## Hf3Ir2Si3 in Cmcm
DFT-r2SCAN results
plasma energy: 3.41 eV
rms electron group velocity at E_F: 3.77 ×10⁵ m/s
ρ_0 × λ: 17.4 ×10⁻¹⁶ Ω m²
smallest intraband plasma frequency: 3.37 eV
largest intraband plasma frequency: 3.43 eV
product of bulk resistivity and mean free path (ρ_0λ) along the optimal axis: 15.8 ×10⁻¹⁶ Ω m²

## ordered Hg0.5Zn0.5S in Cm, free holes
HSE06 + SOC results
Seebeck coefficient at 900 K and a carrier concentration of 1e+18 cm⁻³: 689 μV/K
Seebeck coefficient at 900 K and a carrier concentration of 1e+19 cm⁻³: 491 μV/K
Seebeck coefficient at 900 K and a carrier concentration of 1e+20 cm⁻³: 301 μV/K
Seebeck coefficient at 900 K and a carrier concentration of 1e+21 cm⁻³: 141 μV/K

## AgCu2O4 in P2_1/c
DFT-r2SCAN results
B_0: 68 GPa

## CaPd2Al9 in I4_1/amd
DFT-r2SCAN results
unsigned quadrupole coupling constant (QCC) of Pd: 28.5 MHz
frequency of the uppermost Pd NQR line: 8.21 MHz

## WRuZn in P4/nmm
DFT-r2SCAN results
principal component of the electric field gradient at the tungsten site: 1.97 ×10²¹ V/m²
EFG asymmetry parameter η at the W site: 0.00
principal component of the electric field gradient at the ruthenium site: -8.54 ×10²¹ V/m²
EFG asymmetry parameter η at the Ru site: 0.00
unsigned quadrupole coupling constant (QCC) of Ru: 94.9 MHz
frequency of the uppermost Ru NQR line: 28.5 MHz

## HfMn2 in P63/mmc
DFT-r2SCAN results
calculated density: 10.08 g/cm3
signed distance to the hull of all other phases (positive above): -76 meV per atom
cohesive energy: 4.46 eV/atom
electronic DOS g(E_F): 0.49 per eV per atom

## Mn2TiWO6 in P1
r2SCAN+U results
B_0: 166 GPa

## Nb3Ru in Pm-3n
DFT-r2SCAN results
plasma frequency: 4.8 eV
r.m.s. band velocity at the Fermi level: 0.43 ×10⁶ m/s
logarithmic average phonon frequency ω_log: 20 meV
ħω̄_2: 21 meV
λ⟨ω²⟩: 240 meV²
median phonon energy weighted by α²F(ω)/ω: 20 meV

## Sc3CuSn3 in C2/m
DFT-r2SCAN results
C11: 150 GPa
C12: 45.2 GPa
C13: 34.8 GPa
C22: 119 GPa
C23: 78.4 GPa
C33: 137 GPa

## Cu2As/Ga2AsSb(001) interface
DFT-r2SCAN results
specific interfacial energy: 0.58 J/m^2

## LaNi5Al2 in I4/mmm
PET-OMat-S (machine-learned potential) results
formation enthalpy: -0.38 eV/atom

## Hf2ZrSiC4 in P3m1, P3m1 order with 10% unlike pairs
SevenNet-0 (machine-learned potential) results
formation enthalpy: -0.24 eV/atom

## Ba6PSe2Cl3 in C2/m
DFT-HSE06 results
calculated band gap: 0.00 eV

## Na3LaTi2Nb2O12 in C2
r2SCAN shifted to the HSE06 gap results
optical absorption edge at 1 μm⁻¹ (direct transitions only): 4.17 eV
calculated absorption onset energy minus bandgap: 0.51 eV
optical absorption edge at 10 μm⁻¹ (direct transitions only): 4.43 eV
direct contribution to the absorption coefficient at 589 nm: 0.00 per μm
theoretical maximum power conversion efficiency of a 0.5 μm thick solar cell from direct absorption: 0.1 %

## Cu12Al3Ge in P4/mmm
DFT-r2SCAN results
real part of the relative permittivity at 633 nm: -13
imaginary part of the dielectric constant at a wavelength of 633 nm: 6.0

## AgCu3O2 in P2
MACE-MPA-0+D3(BJ) (machine-learned potential) results
remark: without LO-TO splitting
top zone-centre optical mode: 635 1/cm

## C14H15NO3 in P2_1
r2SCAN+rVV10 results
ΔE_hull: 213 meV per atom
cohesive energy: 4.92 eV/atom
calculated density: 1.36 g/cm3

## Er3Cu4Sn4 in C2/m
DFT-r2SCAN results
remark: 4f levels left out
calculated band gap: 0.00 eV

## Mn2Pd9Cu in P4/mmm
DFT-r2SCAN results
remark: metallic, and in good metals electrons carry most of the heat
bulk/shear modulus ratio: 3.03
longitudinal wave velocity: 4.74 km/s
transverse elastic wave velocity v_t: 2.27 km/s
Debye-averaged speed of sound: 2.55 km/s
characteristic Debye temperature Θ: 311 K
minimal lattice thermal conductivity (k_min): 0.86 W/(m·K)

## Pbcm TlF(001) on Fm-3m PbF2(110)
r2SCAN+rVV10 with HSE06 band edges results
valence band offset E_v(TlF) − E_v(PbF2): 0.63 eV

## Sr2ZnBiAs in P2_1/m
r2SCAN+rVV10 results
rms vibrational amplitude of strontium along a single axis at T = 298 K: 0.122 angstrom
rms vibrational amplitude of zinc along a single axis at T = 298 K: 0.126 angstrom
rms vibrational amplitude of bismuth along a single axis at T = 298 K: 0.116 angstrom
rms vibrational amplitude of arsenic along a single axis at T = 298 K: 0.110 angstrom

## Ti4V3 in P2_1/m
r2SCAN + SOC results
magnetic anisotropy energy density: 0.086 MJ/m³
magnetocrystalline anisotropy energy: 0.020 meV per magnetic atom

## C10H24AlNO in P-1
r2SCAN+rVV10 results
formation enthalpy: -0.20 eV/atom

## MnAu5 in P-62m, +4.5% [0001]/[1-100] shear strain
MS-PBEl results
magnetization M: 0.75 μB/atom